Within r2SCAN, Mg6Pd7Al16 (space group Fm-3m) is found to have a real permittivity ε′ at 633 nm of -11 and an imaginary part of the dielectric function at 633 nm of 23. Within r²SCAN+rVV10, KRuP (space group P4/nmm) is found to have a real permittivity ε′ at 633 nm of 7.0 and an imaginary part of the dielectric function at 633 nm of 7.7. LaRhBr (space group R-3m) was studied in r²SCAN+rVV10, where its real permittivity ε′ at 633 nm equals -0.05 and its imaginary part of the dielectric function at 633 nm equals 26. Mg4AuBi (space group Pmc2_1) was studied in r2SCAN, where its real permittivity ε′ at 633 nm equals -0.34 and its imaginary part of the dielectric function at 633 nm equals 28. RbPbBi (space group Imm2) was studied in r²SCAN+rVV10, where its real permittivity ε′ at 633 nm equals -15 and its imaginary part of the dielectric function at 633 nm equals 14. NdAg2Si2 (space group I4/mmm) was studied in r2SCAN, where its real permittivity ε′ at 633 nm equals 1.1 and its imaginary part of the dielectric function at 633 nm equals 15. ScZrAl2 (space group Pmmm) was studied in r2SCAN, where its real permittivity ε′ at 633 nm equals 1.2 and its imaginary part of the dielectric function at 633 nm equals 19. Mg2Pd8Sn (space group C2/m) was studied in r2SCAN, where its real permittivity ε′ at 633 nm equals -7.5 and its imaginary part of the dielectric function at 633 nm equals 18. Hf2CoZn (space group P4/mmm) was studied in r2SCAN, where its real permittivity ε′ at 633 nm equals 8.0 and its imaginary part of the dielectric function at 633 nm equals 23. Within r²SCAN+rVV10, AsTe2 (space group P-3m1) is found to have a real permittivity ε′ at 633 nm of -35 and an imaginary part of the dielectric function at 633 nm of 14. SrPd3B (space group I4mm) was studied in r2SCAN, where its real permittivity ε′ at 633 nm equals 5.0 and its imaginary part of the dielectric function at 633 nm equals 20. Within r2SCAN, V5Cr4Fe (space group P4/mmm) is found to have a real permittivity ε′ at 633 nm of 14 and an imaginary part of the dielectric function at 633 nm of 23. Within r2SCAN, Pd2AgSn8 (space group C2/m) is found to have a real permittivity ε′ at 633 nm of -18 and an imaginary part of the dielectric function at 633 nm of 26. Within r2SCAN, HfTaIr (space group Pmmn) is found to have a real permittivity ε′ at 633 nm of -1.6 and an imaginary part of the dielectric function at 633 nm of 21. Within r2SCAN, Zr3Pd4Zn4 (space group Immm) is found to have a real permittivity ε′ at 633 nm of -7.6 and an imaginary part of the dielectric function at 633 nm of 19. Within r2SCAN, VFeNiAl (space group F-43m) is found to have a real permittivity ε′ at 633 nm of 15 and an imaginary part of the dielectric function at 633 nm of 29. V2W5Mo5 (space group C2/m) was studied in r2SCAN, where its real permittivity ε′ at 633 nm equals -0.21 and its imaginary part of the dielectric function at 633 nm equals 27. Ca3Rh2Pt2Ge4 (space group Immm) was studied in r2SCAN, where its real permittivity ε′ at 633 nm equals -3.8 and its imaginary part of the dielectric function at 633 nm equals 15. Within r2SCAN, PtCu5Zn4 (space group C2/m) is found to have a real permittivity ε′ at 633 nm of -13 and an imaginary part of the dielectric function at 633 nm of 8.1. BaCu7Zn5 (space group Imm2) was studied in r2SCAN, where its real permittivity ε′ at 633 nm equals -17 and its imaginary part of the dielectric function at 633 nm equals 13. Within r2SCAN, SrCa2Au4 (space group Immm) is found to have a real permittivity ε′ at 633 nm of -5.0 and an imaginary part of the dielectric function at 633 nm of 14. Within r2SCAN, Ho2Ni3B6 (space group Cmmm) is found to have a real permittivity ε′ at 633 nm of -5.2 and an imaginary part of the dielectric function at 633 nm of 19. YNiP2 (space group I-4m2) was studied in r2SCAN, where its real permittivity ε′ at 633 nm equals 6.5 and its imaginary part of the dielectric function at 633 nm equals 16. Within r²SCAN+rVV10, Ba3PdAs4 (space group Immm) is found to have a real permittivity ε′ at 633 nm of 9.3 and an imaginary part of the dielectric function at 633 nm of 8.6. EuIrIn4 (space group Cmcm) was studied in r2SCAN, where its real permittivity ε′ at 633 nm equals -4.6 and its imaginary part of the dielectric function at 633 nm equals 18. Fe2PtAl (space group F-43m) was studied in r2SCAN, where its real permittivity ε′ at 633 nm equals -5.9 and its imaginary part of the dielectric function at 633 nm equals 19. GdGa (space group Cmcm) was studied in r2SCAN, where its real permittivity ε′ at 633 nm equals 2.0 and its imaginary part of the dielectric function at 633 nm equals 13. Within r2SCAN, Zr8Rh (space group I4/mmm) is found to have a real permittivity ε′ at 633 nm of -8.6 and an imaginary part of the dielectric function at 633 nm of 16. Nb2BC (space group Cmcm) was studied in r2SCAN, where its real permittivity ε′ at 633 nm equals 11 and its imaginary part of the dielectric function at 633 nm equals 20. SrRhAuGa2 (space group P4/nmm) was studied in r2SCAN, where its real permittivity ε′ at 633 nm equals -9.4 and its imaginary part of the dielectric function at 633 nm equals 22. Within r2SCAN, CrFeIr2 (space group P4/mmm) is found to have a real permittivity ε′ at 633 nm of -0.02 and an imaginary part of the dielectric function at 633 nm of 48. GaGe2Si (space group I-42d) was studied in r2SCAN, where its real permittivity ε′ at 633 nm equals 0.63 and its imaginary part of the dielectric function at 633 nm equals 3.3.